Crystal; Space group; Method; Result; measured
γ-Na2B4O7; -; r2SCAN shifted to the HSE06 gap; "refractive index at long wavelengths 1.54; electronic permittivity 2.38; refractive index at 589 nm 1.55; birefringence at long wavelengths 0.043; birefringence at 589 nm 0.044; Abbe number 83"; Na2B4O7 (amorphous): refractive index 1.5147 (at 589 nm, fused borax glass)
C15H6BrF4N; P-1; r2SCAN+rVV10; "mean Bader charge (C) 0.23 e; mean Bader charge (H) 0.08 e; mean Bader charge (N) -1.28 e; mean Bader charge (Br) 0.08 e; mean Bader charge (F) -0.68 e"; -